First-principles data

When tenorite (copper monoxide) is calculated with AM05, the spin moment of copper is 0.00 μ_B. Measurements on it find an ordered moment of 0.65 μB (for Cu).